First-principles data

[MACE-MPA-0 (machine-learned potential)] CoRu in #221: conventional cell volume (2 atoms) = 25.09 Å³
[r2SCAN+rVV10] VAgF₆ in #148: conventional cell volume (hexagonal axes) = 283.4 Å³, number of atoms in the cell = 24
[PET-OMat-S (machine-learned potential)] Al₂PbS₄ in #66: conventional cell volume (Z = 4) = 667.1 Å³, volume per atom = 23.82 Å³
[SevenNet-l3i5 (machine-learned potential)] Zr₂SrBaO₆ in #44: conventional cell volume = 297.8 Å³, number of formula units Z = 2
[r2SCAN+rVV10] Cu₄SO₄Te in #2: conventional cell volume (20 atoms) = 270.8 Å³
[DFT-r2SCAN] Fe₃ZnN₄ in #215: conventional cell volume (Z = 1) = 87.52 Å³
[DFT-r2SCAN] Hf8ReOs7 in Pm-3m: conventional cell volume (Z = 1) = 273.8 Å³
[DFT-PBEsol] Hg₃Ba in #221: conventional cell volume = 116.9 Å³, number of formula units Z = 1, volume per atom = 29.23 Å³
[DFT-r2SCAN] GaBeBO₄ in #148: conventional cell volume (hexagonal axes, Z = 18) = 1113 Å³
[PET-OMat-S+D3(BJ) (machine-learned potential)] Zr₃HfSe₈ in #164: conventional cell volume = 292.2 Å³, number of formula units Z = 1
[SevenNet-0 (machine-learned potential)] SnTi₂O₆ in #21: conventional cell volume (18 atoms) = 386.0 Å³
[HISS] Sc₅P₄S in #139: conventional cell volume (Z = 2) = 367.8 Å³
[DFT-PBE] InRhMg in #47: conventional cell volume = 62.43 Å³, number of atoms in the cell = 3
[CAM-B3LYP] AuRb₃KICl₂ in #6: conventional cell volume = 328.6 Å³, number of formula units Z = 1
[rev-vdW-DF2] BS in #164: conventional cell volume = 55.13 Å³, number of atoms in the cell = 4
[r2SCAN+rVV10] C₄H₁₄CaN₂O₇ in #2: conventional cell volume = 497.3 Å³, number of formula units Z = 2